DFT results

Ba5CsNb2O18Ta4 (Pmmm, #47) by r2SCAN meta-GGA -> ρ 8.11 g/cm^3, E_compound − E_competing phases 43 meV/atom, crystal binding energy relative to isolated atoms 6.64 eV/atom, density of states at the Fermi level 0.22 per eV per atom